With DFT-r2SCAN, we obtain for K2Mg2Nb4O13 (#12) an absolute value of the nuclear quadrupole coupling constant of magnesium of 5.28 MHz and a frequency of the uppermost Mg NQR line of 1.46 MHz.
With r2SCAN+rVV10, we obtain for AcSI (#166) a minimum actinium–sulfur bond distance d_min of 2.93 Å and a minimum actinium–iodine bond distance d_min of 3.47 Å.